Zn6Mn5Ge3N14 (R3), double counting: fixed, bands: r2scan, kelvin: 600, wavelength: 5000 / r2SCAN+DMFT at 600 K with no U on the anions and a fixed double counting, paramagnetic, from the conductivity under 0.5 eV / DMFT plasma energy from the partial conductivity sum rule with a cutoff of 0.5 eV: 2.45 eV
Ti4AlC3 (P63/mmc) / r2SCAN+DMFT at 600 K, paramagnetic, from the conductivity under 0.5 eV / DMFT plasma energy from the partial conductivity sum rule with a cutoff of 0.5 eV: 3.54 eV